DFT results

Formula & Symmetry & Theory & Photon energy at which transitions between bands give an ε2 of 1 for the best-conducting or the mean polarisation [eV] & Energy of the lowest plasmon for the best-conducting or the mean polarisation [eV] \\
\hline
3R-NbSe2 & R3m, #160 & r2SCAN, for the best-conducting or the mean polarisation & 0.44 & 0.94 \\